First-principles data

Q: What does r2SCAN+rVV10 give for Cs4Ta2S11 (Pca21)?
A: The unit cell volume is 2019 Å³, the number of atoms in the cell is 68 and the volume per atom is 29.69 Å³.

Q: What does r2SCAN+U give for Sr8CoMn7Se8O48 (P312)?
A: The unit cell volume (72 atoms) is 902.2 Å³.

Task: estimate the PBEsol result for Si5C3Ge2 (Imm2).
Answer: unit cell volume (20 atoms) 276.4 Å³

Task: estimate the PBEsol result for Y<sub>4</sub>AgZn intermetallic (P4/mmm).
Answer: conventional cell volume 153.2 Å³ and number of atoms in the cell 6

Task: estimate the r2SCAN result for YPdPt<sub>6</sub>Al<sub>4</sub> intermetallic (I4/mmm).
Answer: volume of the conventional unit cell (Z = 2) 368.6 Å³

Task: estimate the r2SCAN result for lanthanum nickel germanide (La<sub>2</sub>Ni<sub>3</sub>Ge) (P-6m2).
Answer: unit cell volume 120.5 Å³ and number of formula units Z 1

Q: What does r2SCAN give for Sr2LaAlO5 (P21/c)?
A: The unit cell volume (36 atoms) is 546.5 Å³ and the volume per atom is 15.18 Å³.

Task: estimate the r2SCAN result for zirconium tantalum nitride (Zr<sub>9</sub>Ta<sub>7</sub>N<sub>24</sub>) (R-3).
Answer: unit cell volume (hexagonal axes, 120 atoms) 1489 Å³ and volume per atom 12.41 Å³